Simulation summary

Ge2ZrSnO6 (Fm-3m, No. 225) | PBE | unit cell volume 555.9 Å³ | number of atoms in the cell 40
Rb2LuGaCl6 (R-3) | PBEsol | conventional cell volume (hexagonal axes, 30 atoms) 910.1 Å³
Ta3Nb3Cd3Ag (Amm2, No. 38) | HSE06 | cell volume (20 atoms) 376.8 Å³
ordered Mg0.5Cd0.5SiAs2 (I-4, No. 82) | PET-MAD-S 1.6+D3(BJ) (machine-learned potential) | cell volume V 372.6 Å³ | number of atoms in the cell 16
WReS2Te2 (P-6m2, No. 187) | PBE+D3(BJ) | unit-cell volume (Z = 1) 119.6 Å³
Ta2AlC MAX phase (P63/mmc) | OFR2 | conventional cell volume (Z = 2) 113.3 Å³
MgZnW2O8 (P2) | r2SCAN+rVV10 | unit cell volume 130.6 Å³ | number of atoms in the cell 12
KAgAu2Se2 (C2/m, No. 12) | PBEsol | cell volume V 327.9 Å³ | number of formula units Z 2
RhSnIrO6 (P42nm) | r²SCAN | unit cell volume 199.8 Å³ | number of atoms in the cell 18 | volume per atom 11.10 Å³
ordered InSb0.875As0.125 (F-43m, No. 216) | r²SCAN | unit cell volume 2200 Å³ | number of atoms in the cell 64 | volume per atom 34.37 Å³
SnSi7C8 (R3m) | PET-OMAD-S+D3(BJ) (machine-learned potential) | unit cell volume (hexagonal axes) 518.4 Å³ | number of formula units Z 3
Mg2Cd3S3Te2 (R3m, No. 160) | r²SCAN | volume of the conventional unit cell (hexagonal axes) 846.2 Å³ | number of formula units Z 3 | volume per atom 28.21 Å³
Hg2GeSiAs4 (I-4, No. 82) | r2SCAN+rVV10 | conventional cell volume 390.4 Å³ | number of formula units Z 2
LiZr16As15 (Im-3m) | r²SCAN | cell volume 1298 Å³ | number of atoms in the cell 64
MnNiSi4 (P4/mmm, No. 123) | r²SCAN | cell volume V (6 atoms) 76.76 Å³
RbScS2 (P6_3/mmc, No. 194) | r²SCAN | volume of the conventional unit cell 194.9 Å³ | number of atoms in the cell 8
YOF (yttrium oxyfluoride) (P4/nmm, No. 129) | r²SCAN | volume of the conventional unit cell (6 atoms) 69.90 Å³ | volume per atom 11.65 Å³
Cu5AgSi (P4/mmm, No. 123) | PBEsol | conventional cell volume 91.77 Å³ | number of atoms in the cell 7 | volume per atom 13.11 Å³
CdZr3 (I4/mmm, No. 139) | r²SCAN | conventional cell volume (Z = 2) 177.1 Å³
MgHgPb2P4 (I-4, No. 82) | r²SCAN | unit-cell volume 427.8 Å³ | number of formula units Z 2
LuSBr (Pmmn, No. 59) | optB86b-vdW | unit cell volume 165.7 Å³ | number of formula units Z 2 | volume per atom 27.62 Å³
ZnGa2SiP4 (I-42m, No. 121) | r2SCAN+rVV10 | cell volume V 310.7 Å³ | number of formula units Z 2 | volume per atom 19.42 Å³
NaBaMn4As4 (P4/mmm) | r²SCAN | unit-cell volume (10 atoms) 215.9 Å³ | volume per atom 21.59 Å³
Hf2InN (R-3m, No. 166) | r2SCAN+SOC | unit cell volume (hexagonal axes, 12 atoms) 200.5 Å³ | volume per atom 16.71 Å³
Rb2Au2Hf2PN3 (Fmm2) | PET-OMAD-S (machine-learned potential) | volume of the conventional unit cell 985.0 Å³ | number of formula units Z 4 | volume per atom 24.63 Å³
LaYSb (P4/nmm, No. 129) | PET-MAD-S 1.6 (machine-learned potential) | cell volume V 187.0 Å³ | number of atoms in the cell 6
Zn5CdGeO8 (Immm) | PBEsol | unit cell volume 324.0 Å³ | number of formula units Z 2
InBN2 (R32, No. 155) | rev-vdW-DF2 | volume of the conventional unit cell (hexagonal axes) 463.1 Å³ | number of formula units Z 9
Zr4AsP (Imma) | r²SCAN | unit cell volume 461.0 Å³ | number of formula units Z 4
LaNdO2Te (I4mm, No. 107) | HSE06 | volume of the conventional unit cell (10 atoms) 217.6 Å³
Mg3PtAu2In3 (P-62m) | PBE | unit cell volume 184.0 Å³ | number of atoms in the cell 9
LaPt2AlSi (P4/nmm, No. 129) | MACE-MPA-0 (machine-learned potential) | cell volume (Z = 2) 192.3 Å³